Simulation summary

r2SCAN+rVV10 gives rhombohedral La₈Mg₃NiMn₄O₂₄ in #148 a magnetic moment of 8.0 μB/formula unit.

BEEF-vdW gives monoclinic Fe₃Au₅ in #10 (remark: not the ground state) a magnetic moment per formula unit of 0.00 μB.

DFT-r2SCAN predicts that hexagonal HfZrNi₆ in #194 has a magnetic moment of 0.00 μB/formula unit.

r2SCAN+rVV10 predicts that monoclinic EuBr₃·6H₂O in #13 has a magnetic moment of 6.00 μB per formula unit.

r2SCANh gives FeCo2Sn4 in C2/m (remark: the magnetic order is undecided) a net magnetic moment of 6.31 μB/formula unit.

DFT-r2SCAN gives KBeCrS3 in Cmcm a magnetic moment of 0.00 μB/formula unit.

DFT-HSE06 gives kesterite-type copper zinc silicon selenide a magnetic moment of 0.00 μB per formula unit.

r2SCAN+rVV10 predicts that triclinic PdRuIr₂Te₈ in #2 has a magnetic moment of 0.00 μB per formula unit.

r2SCAN+D4 predicts that triclinic NSe₂Cl₃ in #2 has a net moment of 0.00 μB/formula unit.

LAK predicts that hexagonal NaZnP in #189 has a net moment per formula unit of 0.00 μB.

DFT-r2SCAN predicts that hexagonal perovskite cesium vanadium trichloride (remark: not the ground state) has a net moment of 3.0 μB/formula unit.

DFT-r2SCAN predicts that Mn2NiSn6 in I4/m has a net moment per formula unit of 0.00 μB.

r2SCAN+rVV10 gives Ni2MnTe3 in P63/mmc a total spin moment of 0.00 μB per formula unit.

HSEsol predicts that tetragonal germanium diselenide in #137 has a magnetic moment of 0.00 μB/formula unit.

r2SCAN+rVV10 gives orthorhombic SnGeO₄ in #65 a net magnetic moment of 0.00 μB/formula unit.

DFT-r2SCAN gives tetragonal Th₂Ni₂Pd in #127 a total magnetic moment per formula unit of 0.00 μB.